Simulation summary

InAl3N4 (Cm)
functional: r2SCAN
Miller ratio: 0.030 pm/V